r2SCAN meta-GGA gives GdB4 (P4/mbm) an energy above hull of 0.0 meV/atom, a cohesive energy of 6.40 eV/atom, a states at Fermi level of 0.10 per eV per atom, an unenhanced Sommerfeld coefficient of 1.15 mJ/(mol K²) and a density of 6.47 g/cm³. Experimentally, it has a density of 6.47 g/cm³ (tetragonal, theoretical density).
r2SCAN meta-GGA gives Y5ScCu4 (P4/mmm, tetragonal) an energy above hull of 43 meV/atom, a cohesive energy of 4.18 eV/atom, a states at Fermi level of 0.64 per eV per atom, an unenhanced Sommerfeld coefficient of 15.1 mJ/(mol K²) and a density of 5.47 g/cm³.